* hexagonal Cu$_{3}$Ag$_{2}$Pt (P$\bar{6}$m2): DFT-r2SCAN lowest optical phonon at the zone centre (negative if imaginary) 39.69 cm⁻¹
* tetragonal Ni$_{4}$LaAs$_{3}$ (P4/mmm): DFT-r2SCAN bulk modulus 100 GPa
* rhombohedral Sn$_{2}$Ni$_{3}$Se$_{2}$ (R$\bar{3}$m): DFT-r2SCAN bulk modulus 77 GPa
* rhombohedral SnCdPb$_{2}$Se$_{4}$ (R3m), -1.6% uniaxial strain along [0001]: DFT-HSE06 volume 27.0 Å³ per atom